Simulation summary

formula & space group & system & method & remark & result & experiment \\
\hline
RbNa$_2$CuO$_2$ & I4/mmm & - & HSE06+BSE & - & binding energy of the lowest direct exciton 1.664 eV; energy of the lowest bright exciton 2.974 eV & - \\
Ta$_2$O$_5$ (tantalum(V) oxide) & C2/m & +2.4% [001] uniaxial strain & G0W0+BSE & - & binding energy of the lowest direct exciton 0.770 eV; energy of the lowest bright exciton 4.993 eV; refractive index at 589 nm with excitons 1.941 & unstrained Ta2O5 (phase not stated): refractive index = 2.28 (at 400 nm) \\
M'-lutetium orthotantalate & P2/c & +2.4% (100) biaxial strain & HSE06+BSE & doubtful & binding energy of the lowest direct exciton 1.024 eV; energy of the lowest bright exciton 5.107 eV; refractive index at 589 nm with excitons 2.183 & - \\
LaFClI & R3m & biaxially strained by +1.5% in the (0001) plane, cell otherwise fixed & HSE06+BSE & doubtful & binding energy of the lowest direct exciton 1.007 eV; energy of the lowest bright exciton 3.362 eV; refractive index at 589 nm with excitons 2.064 & - \\
HgCN$_2$ (mercuric cyanamide) & P2$_1$/c & +2.4% [001] uniaxial strain & HSE06+BSE & - & binding energy of the lowest direct exciton 0.557 eV; refractive index at 589 nm with excitons 2.269 & - \\
NaTaF$_6$ (sodium hexafluorotantalate) & P4$_2$/mcm & sheared by +4.5% between the [001] and [110] axes & HSE06+BSE & - & binding energy of the lowest direct exciton 3.888 eV; energy of the lowest bright exciton 5.823 eV; refractive index at 589 nm with excitons 1.528 & - \\
AlAg2NaCl6 & R3 & - & HSE06+BSE & - & binding energy of the lowest direct exciton 0.821 eV; refractive index at 589 nm with excitons 1.908 & - \\
dehydroxylated pyrophyllite (Al2Si4O11) & P-1 & - & HSE06+BSE & - & binding energy of the lowest direct exciton 1.286 eV; energy of the lowest bright exciton 4.867 eV; refractive index at 589 nm with excitons 1.563 & - \\
Rb$_2$TaNbO$_6$ & Imm2 & - & HSE06+BSE & - & binding energy of the lowest direct exciton 0.466 eV; refractive index at 589 nm with excitons 2.255 & - \\
LiCaCl$_3$ & Cmc2$_1$ & sheared by +3.38% between the [001] and [010] axes & HSE06+BSE & - & binding energy of the lowest direct exciton 1.120 eV; refractive index at 589 nm with excitons 1.883 & - \\